Simulation summary

Crystal	Space group	System	Theory	Result
Li2CuAl2	R-3m, rhombohedral	-	r²SCAN	interband ε2 at 3 eV 22; interband ε2 at 5 eV 4.0
Ga4AsP3	P-43m	Ga migration by the interstitial mechanism, charge: 3, path: the easiest	r2SCAN on a learned potential's paths	activation barrier for hopping 0.79 eV